First-principles data

| compound | symmetry | method | result |
|---|---|---|---|
| Li₅GaO₄ | Pbca | HSE | unit-cell volume (Z = 8) 753.6 Å³; volume per atom 9.420 Å³ |
| V₂S₃Se | Pm | r2SCAN+rVV10 | conventional cell volume (6 atoms) 109.9 Å³; volume per atom 18.32 Å³ |
| greenockite (CdS) | - | GGA-PBE | unit-cell volume 104.4 Å³; number of atoms in the cell 4 |
| CsLiFe₂O₄ | Pma2 | r²SCAN | unit cell volume 249.0 Å³; number of formula units Z 2 |
| V6GaAl5 | Immm | r²SCAN | unit cell volume 347.0 Å³; number of atoms in the cell 24 |
| Al₂SnO₅ | Pnma | GGA-PBEsol | unit cell volume (Z = 4) 374.9 Å³ |
| CoPt₃Se₈ | P3̄m1 | r2SCAN+rVV10 | volume of the conventional unit cell 238.6 Å³; number of formula units Z 1 |
| CrTiF6 | C2/m | r2SCAN+U | cell volume 210.6 Å³; number of formula units Z 2 |
| Co₇Sn | Fm3̄m | MACE-MPA-0 (machine-learned potential) | unit cell volume (32 atoms) 385.2 Å³ |
| In₅AlN₆ | R3 | r²SCAN | conventional cell volume (hexagonal axes) 524.9 Å³; number of formula units Z 3 |
| Li₂BrCl | Fd3̄m | r²SCAN | volume of the conventional unit cell 1179 Å³; number of formula units Z 16; volume per atom 18.41 Å³ |
| SrGeCO | R3m | GGA-PBEsol | unit cell volume (hexagonal axes) 218.8 Å³; number of atoms in the cell 12 |
| half-Heusler MgPtSb | F4̄3m | r²SCAN | unit cell volume (12 atoms) 248.9 Å³ |
| MgSeO4 | I-4 | GGA-PBEsol | cell volume (Z = 2) 223.6 Å³ |
| Fe₃CrO₆ | Cmc2₁ | r2SCAN+U | unit-cell volume (40 atoms) 421.6 Å³ |
| InCu3Se2 | C2/m | GGA-PBEsol | volume of the conventional unit cell 442.2 Å³; number of atoms in the cell 24 |